Computed values

Q: What does r2SCAN + SOC give for n-type conduction in half-Heusler CoTiSb (remark: The undoped crystal's own electrons and holes change the coefficient by 10 μV/K or more up to 10¹⁹ per cm³ at 900 K, and the second set's often at heavier doping and lower temperature too. Those values hang on the gap, and on giving electrons and holes the same relaxation time. HSE06 gives these bands a gap of 1.40 eV)?
A: The peak relaxation-time-normalized power factor at room temperature is 19 ×10¹⁰ W/(m K² s), the peak relaxation-time-normalized power factor at 600 K is 52 ×10¹⁰ W/(m K² s) and the peak relaxation-time-normalized power factor at 900 K is 79 ×10¹⁰ W/(m K² s).

Q: What does HSE06 + SOC give for n-type conduction in Al$_2$ScCON in R$\bar{3}$m, #166?
A: The peak relaxation-time-normalized power factor at room temperature is 16 ×10¹⁰ W/(m K² s), the peak relaxation-time-normalized power factor at 600 K is 28 ×10¹⁰ W/(m K² s) and the peak relaxation-time-normalized power factor at 900 K is 44 ×10¹⁰ W/(m K² s).

Task: estimate the HSE06 + SOC result for n-type conduction in Sr$_2$BN$_2$Cl in Pnma, #62.
Answer: peak relaxation-time-normalized power factor at room temperature 2.7 ×10¹⁰ W/(m K² s), peak relaxation-time-normalized power factor at 600 K 7.5 ×10¹⁰ W/(m K² s) and peak relaxation-time-normalized power factor at 900 K 14 ×10¹⁰ W/(m K² s)

Task: estimate the HSE06 + SOC result for n-type conduction in Sn$_3$O$_4$ in P2$_1$/c, #14.
Answer: peak relaxation-time-normalized power factor at room temperature 7.3 ×10¹⁰ W/(m K² s), peak relaxation-time-normalized power factor at 600 K 18 ×10¹⁰ W/(m K² s) and peak relaxation-time-normalized power factor at 900 K 29 ×10¹⁰ W/(m K² s)

Task: estimate the r2SCAN + SOC result for p-type carriers in AlGaZnSe$_4$ in I$\bar{4}$, #82.
Answer: peak relaxation-time-normalized power factor at room temperature 11 ×10¹⁰ W/(m K² s), peak relaxation-time-normalized power factor at 600 K 35 ×10¹⁰ W/(m K² s) and peak relaxation-time-normalized power factor at 900 K 56 ×10¹⁰ W/(m K² s)

Task: estimate the r2SCAN + SOC result for electrons in Sr3B2S6 in C2/c.
Answer: peak relaxation-time-normalized power factor at room temperature 12 ×10¹⁰ W/(m K² s), peak relaxation-time-normalized power factor at 600 K 19 ×10¹⁰ W/(m K² s) and peak relaxation-time-normalized power factor at 900 K 23 ×10¹⁰ W/(m K² s)

Task: estimate the HSE06 + SOC result for electrons in Tl2HgSnSe4 in I-42m.
Answer: peak relaxation-time-normalized power factor at room temperature 10 ×10¹⁰ W/(m K² s), peak relaxation-time-normalized power factor at 600 K 31 ×10¹⁰ W/(m K² s) and peak relaxation-time-normalized power factor at 900 K 50 ×10¹⁰ W/(m K² s)

Q: What does r2SCAN + SOC give for p-type carriers in DySI in Pmmn, #59?
A: The peak relaxation-time-normalized power factor at room temperature is 12 ×10¹⁰ W/(m K² s), the peak relaxation-time-normalized power factor at 600 K is 23 ×10¹⁰ W/(m K² s) and the peak relaxation-time-normalized power factor at 900 K is 31 ×10¹⁰ W/(m K² s).